Crystal  Symmetry  Method  Result
monoclinic LaAlGeS₅  P2₁/c, no. 14  r²SCAN+rVV10  unit cell volume 761.6 Å³; number of atoms in the cell 32; volume per atom 23.80 Å³
monoclinic Sr₂UCu₂S₅  C2/m, no. 12  MACE-MPA-0 (machine-learned potential)  unit cell volume (Z = 2) 438.0 Å³; volume per atom 21.90 Å³
tetragonal ReMnAl₂Ge₂  P4̄m2, no. 115  GGA-PBEsol  unit cell volume (Z = 1) 93.66 Å³
alpha-Mg₃Bi₂  P3̄m1, no. 164  PBE+D3(BJ)  unit cell volume (5 atoms) 135.6 Å³; volume per atom 27.12 Å³